La3ZrIn12 (P4/mmm)
functional: r2SCAN meta-GGA
average Bader charge of La: 1.22 e
average Bader charge of Zr: 1.13 e
average Bader charge of In: -0.40 e

Sb2Se2S (Pnma)
functional: r2SCAN+rVV10
G: 14 GPa
Young's modulus E: 35 GPa

ZrRb2H6 (Ama2)
functional: r2SCAN meta-GGA
energy offset between the first and second valence bands: 0.17 eV

langasite-type ZrGa5La3O14, at 300 K
functional: r2SCAN meta-GGA
lattice heat conductivity: 1.4 W/m·K
lattice thermal conductivity κ_l in the absence of isotopic disorder: 1.4 W/m·K
lattice thermal conductivity of a polycrystal with 100 nm grains: 1.3 W/m·K
lattice thermal diffusivity: 0.59 mm²/s
constant-volume volumetric heat capacity ρc_v: 2.40 MJ/(m³ K)
heat-capacity-weighted mean anharmonic linewidth relative to frequency (%): 3.7

W2OsN (P4/nmm)
functional: r2SCAN meta-GGA
density: 18.72 g/cm³
energy relative to competing phases: 324 meV per atom
cohesive energy: 7.18 eV/atom
electronic density of states at the Fermi level N(E_F): 0.60 per eV per atom

AlMg2NaSe2S2 (Fmm2)
functional: r2SCAN meta-GGA
Debye temperature Θ_D from the average sound velocity: 272.7 K

K2GeAs2 (Ibam)
functional: r2SCAN + spin-orbit coupling
remark: The undoped crystal's own electrons and holes change the coefficient by 10 μV/K or more up to 10¹⁸ per cm³ at 900 K, and the second set's often at heavier doping and lower temperature too. Those values hang on the gap, and on giving electrons and holes the same relaxation time. r2SCAN usually makes a gap too narrow. HSE06 gives these bands a gap of 1.58 eV
relaxation-time-normalized electrical conductivity of the undoped crystal parallel to the a axis at 600 K: 8.7e-05 ×10¹⁸ per Ω m s
relaxation-time-normalized electrical conductivity of the undoped crystal parallel to the a axis at 900 K: 0.0055 ×10¹⁸ per Ω m s
relaxation-time-normalized electrical conductivity of the undoped crystal parallel to the b axis at 600 K: 9.4e-05 ×10¹⁸ per Ω m s
relaxation-time-normalized electrical conductivity of the undoped crystal parallel to the b axis at 900 K: 0.0058 ×10¹⁸ per Ω m s
relaxation-time-normalized electrical conductivity of the undoped crystal parallel to the c axis at 600 K: 0.00030 ×10¹⁸ per Ω m s
relaxation-time-normalized electrical conductivity of the undoped crystal parallel to the c axis at 900 K: 0.021 ×10¹⁸ per Ω m s

Ca2Sc4SiSe5 (P2/m)
functional: r2SCAN meta-GGA
net magnetization: 0.00 Bohr magnetons per atom